Computed values

titanium nickel germanide Ti₂NiGe₂ (P6₃/mmc) by r²SCAN => volume of the unit cell 152.3 Å³, number of formula units Z 2
titanium tantalum oxide Ti₃TaO₈ (P2) by r²SCAN => unit-cell volume (12 atoms) 128.2 Å³
MgCl₂·H₂O (Pnma) by r2SCAN+rVV10 => volume of the unit cell 358.1 Å³, number of formula units Z 4
HfZr3N4 (P4/mmm) by MACE-MPA-0 (machine-learned potential) => unit-cell volume 96.78 Å³, number of atoms in the cell 8, volume per atom 12.10 Å³